DFT results

KV(BO$_3$)$_2$ [R$\bar{3}$] by r2SCAN+rVV10 -> volume of the conventional unit cell (hexagonal axes) 342.6 Å³, number of formula units Z 3
Ti$_4$S$_2$Se$_5$Te [P3m1] by BEEF-vdW -> unit cell volume 285.8 Å³, number of formula units Z 1
Pt$_2$BiSb [P$\bar{6}$m2] by rev-vdW-DF2 -> unit cell volume (4 atoms) 89.04 Å³, volume per atom 22.26 Å³
BaLaAlO$_4$ [P2$_1$2$_1$2$_1$] by DFT-r2SCAN -> unit cell volume 418.6 Å³, number of formula units Z 4
AlTiTaO$_6$ [P$\bar{4}$2$_1$m] by DFT-r2SCAN -> cell volume V (Z = 2) 186.5 Å³, volume per atom 10.36 Å³
FeNiSb [P-62m] by TPSS (remark: not the ground state) -> conventional cell volume (Z = 3) 132.9 Å³, volume per atom 14.76 Å³
Zn4Se3Te [Cm] by PBEsol+D3 -> cell volume V 369.2 Å³, number of atoms in the cell 16
Ag [Fm-3m] by DFT-r2SCAN -> unit cell volume (4 atoms) 69.20 Å³
Nb$_6$HgPb [Pm$\bar{3}$] by DFT-r2SCAN -> unit cell volume 150.1 Å³, number of formula units Z 1, volume per atom 18.76 Å³
ScCl$_3$ [R$\bar{3}$] by DFT (LDA) -> volume of the conventional unit cell (hexagonal axes, Z = 6) 557.2 Å³
La$_4$PtCu$_2$Pd [Pmm2] by DFT-r2SCAN -> conventional cell volume (8 atoms) 203.2 Å³
Hg$_6$Cu [R$\bar{3}$m] by DFT-PBEsol -> conventional cell volume (hexagonal axes, Z = 3) 452.0 Å³